First-principles data

compound & symmetry & case & functional & remark & formation energy E_f [eV] \\
\hline
ordered SnS1.25Te0.75 & #6 & neutral point defect S_Te (site 2 of 3), 24-site supercell, all Δμ = 0 relative to the elemental phases & r²SCAN & doubtful: it includes the strain energy of another functional's geometry & -0.75 \\
In2AlAs3 & P63mc & neutral As-on-In antisite (site 2 of 2), 36-atom cell, from the pure elements & HSE & doubtful: it includes the strain energy of another functional's geometry & 2.01 \\
In3Al4P6As & #8 & neutral point defect V_In (site 3 of 3), 42-site supercell, all Δμ = 0 relative to the elemental phases & GGA-PBEsol & doubtful & 4.15 \\
ZrSnS3Se & #12 & neutral point defect V_Zr, 24-site supercell, all Δμ = 0 relative to the elemental phases & r²SCAN & - & 7.91 \\
La2Pt3AgSn4 & #115 & neutral point defect V_Sn (site 1 of 3), 30-site supercell, all Δμ = 0 relative to the elemental phases & GGA-PBEsol & - & 2.37 \\
Tl9SmTe6 & #87 & neutral point defect V_Te, Wyckoff site 8h, x = 0.17, y = 0.65, z = 0, tellurium-rich growth & r²SCAN+rVV10 & - & 2.65 \\
K4ThO4 & C2/m & neutral Th-on-K antisite (4-fold site), 27-atom cell, from the pure elements & MACE-MPA-0 (machine-learned potential) & - & -2.76 \\
berlinite-type BPO4 & - & neutral point defect V_B, B-rich & r²SCAN & - & 12.19 \\
CuB2S4O16 & #2 & neutral point defect V_O, Wyckoff position 2i (0.3, 0.49, 0.79), O-rich limit & r²SCAN & - & 2.07 \\
Au2InGa2 & #194 & neutral point defect V_Au, 30-site supercell, all Δμ = 0 relative to the elemental phases & PET-OMAD-S (machine-learned potential) & - & 1.30 \\
LaGaN & #129 & neutral point defect V_Ga, Ga-rich & DFT-LDA & - & 0.86 \\
BaAgO2 & #63 & neutral point defect V_O, O-rich & r²SCAN & - & 1.18 \\
Ca2TaPt3Si4 & #115 & neutral point defect V_Si (site 2 of 3), 40-site supercell, all Δμ = 0 relative to the elemental phases & r²SCAN+rVV10+SOC & - & 1.57 \\
MnS2O6F2 & #147 & neutral point defect V_S, 33-site supercell, all Δμ = 0 relative to the elemental phases & DFT-LDA & doubtful: it includes the strain energy of another functional's geometry & 8.41 \\
MgFeSiO4 & #62 & neutral point defect V_Fe, Fe-rich & r²SCAN+U & - & 2.01 \\
TiAu2Sn & #123 & neutral point defect V_Au, 32-site supercell, all Δμ = 0 relative to the elemental phases & PET-OMat-S (machine-learned potential) & - & 0.67 \\